DFT results

Crystal, Symmetry, Method, Unit cell volume (Z = 4) [Å³]
aluminium monosulfide, P63/mmc, r2SCAN+rVV10, 174.1